formula & symmetry & theory & smallest vertical energy difference, up to 5 eV, between the electron band and the next band near the conduction band edge in HSE06 [eV] \\
\hline
BaZnO2 & P3121 & HSE06 hybrid DFT & 1.47 \\